First-principles data

| Compound | Space group | Method | Result | lab value |
|---|---|---|---|---|
| Fe3Pd4Rh | Pmma | r2SCAN + spin-orbit coupling | MAE/V 0.39 MJ/m³; magnetocrystalline energy 0.090 meV per magnetic atom; μ₀H_K 0.79 T; hardness parameter κ 0.57; theoretical maximum energy product 304 kJ/m³; spin magnetisation 1.24 T | - |
| MoCoP | Pnma | r2SCAN + spin-orbit coupling | MAE/V 0.091 MJ/m³; magnetocrystalline energy 0.020 meV per magnetic atom | - |
| MnN2Sc | C2/m | r2SCAN + spin-orbit coupling | MAE/V 0.30 MJ/m³; magnetocrystalline energy 0.077 meV per magnetic atom | - |
| Ag2NiPd4 | Cmmm | r2SCAN + spin-orbit coupling | MAE/V 0.028 MJ/m³; magnetocrystalline energy 0.019 meV per magnetic atom; spin magnetisation 0.19 T | - |
| NiPt | Cm | r2SCAN + spin-orbit coupling | MAE/V 2.41 MJ/m³; magnetocrystalline energy 0.40 meV per magnetic atom; μ₀H_K 11 T; hardness parameter κ 3.19; theoretical maximum energy product 59 kJ/m³; spin magnetisation 0.55 T | NiPt (disordered, Fm-3m): saturation moment per atom = 0.25 μB (disordered, vibrating sample magnetometer) |
| KMnP | P4/nmm | r2SCAN + spin-orbit coupling | MAE/V 0.33 MJ/m³; magnetocrystalline energy 0.14 meV per magnetic atom | - |
| Ag2AlMn2S6 | C2/m | r2SCAN + spin-orbit coupling | MAE/V 0.24 MJ/m³; magnetocrystalline energy 0.15 meV per magnetic atom; μ₀H_K 1.5 T; hardness parameter κ 1.37; theoretical maximum energy product 32 kJ/m³; spin magnetisation 0.40 T | - |
| Cl3CsV | P6_3/mmc | r2SCAN + spin-orbit coupling | MAE/V -0.062 MJ/m³; magnetocrystalline energy -0.052 meV per magnetic atom | - |
| FeRu5 | Amm2 | r2SCAN + spin-orbit coupling | MAE/V 0.48 MJ/m³; magnetocrystalline energy 0.24 meV per magnetic atom | - |
| B4CrMo3 | Imm2 | r2SCAN + spin-orbit coupling | MAE/V 0.063 MJ/m³; magnetocrystalline energy 0.031 meV per magnetic atom | - |
| AuFeNi6 | P4/mmm | r2SCAN + spin-orbit coupling | MAE/V 0.63 MJ/m³; magnetocrystalline energy 0.052 meV per magnetic atom; μ₀H_K 1.8 T; hardness parameter κ 0.99; theoretical maximum energy product 162 kJ/m³; spin magnetisation 0.90 T | - |
| Ti4Mn3Cu | Pmmm | r2SCAN + spin-orbit coupling | MAE/V 0.062 MJ/m³; magnetocrystalline energy 0.015 meV per magnetic atom; hardness parameter κ 0.88; theoretical maximum energy product 20 kJ/m³; spin magnetisation 0.32 T | - |
| LaO6Rh2 | P-31m | r2SCAN + spin-orbit coupling | MAE/V 2.33 MJ/m³; magnetocrystalline energy 0.87 meV per magnetic atom | - |
| Rb2LiFeF6 | Fm-3m | r2SCAN + spin-orbit coupling | MAE/V -0.040 MJ/m³; magnetocrystalline energy -0.034 meV per magnetic atom | - |
| Pt9Sc2V | P4/mmm | r2SCAN + spin-orbit coupling | MAE/V 1.82 MJ/m³; magnetocrystalline energy 2.1 meV per magnetic atom; spin magnetisation 0.06 T | - |
| Ir5MnRu2 | I4/mmm | r2SCAN + spin-orbit coupling | MAE/V -6.89 MJ/m³; magnetocrystalline energy -4.8 meV per magnetic atom; spin magnetisation 0.27 T | - |
| WFeSi | Pnma | r2SCAN + spin-orbit coupling | MAE/V 5.04 MJ/m³; magnetocrystalline energy 1.2 meV per magnetic atom | - |
| CoIr2Ni8 | C2/m | r2SCAN + spin-orbit coupling | MAE/V 2.55 MJ/m³; magnetocrystalline energy 0.22 meV per magnetic atom; μ₀H_K 7.6 T; hardness parameter κ 2.11; theoretical maximum energy product 143 kJ/m³; spin magnetisation 0.85 T | - |
| Al2C2CrTa3 | P3m1 | r2SCAN + spin-orbit coupling | MAE/V -0.67 MJ/m³; magnetocrystalline energy -0.47 meV per magnetic atom; spin magnetisation 0.24 T | - |
| BaLa2FeS5 | I4/mcm | r2SCAN + spin-orbit coupling | MAE/V 0.0067 MJ/m³; magnetocrystalline energy 0.0090 meV per magnetic atom | - |
| FeIn2AlO6 | R3 | r2SCAN + spin-orbit coupling | MAE/V 0.044 MJ/m³; magnetocrystalline energy 0.030 meV per magnetic atom | - |
| FeIr2Pt | P2/m | r2SCAN + spin-orbit coupling | MAE/V 1.41 MJ/m³; magnetocrystalline energy 0.49 meV per magnetic atom | - |
| CrV3O8 | Cm | r2SCAN + spin-orbit coupling | MAE/V 0.032 MJ/m³; magnetocrystalline energy 0.0068 meV per magnetic atom; spin magnetisation 0.43 T | - |
| Cl6RbVY | P-31c | r2SCAN + spin-orbit coupling | MAE/V -0.0023 MJ/m³; magnetocrystalline energy -0.0039 meV per magnetic atom; spin magnetisation 0.13 T | - |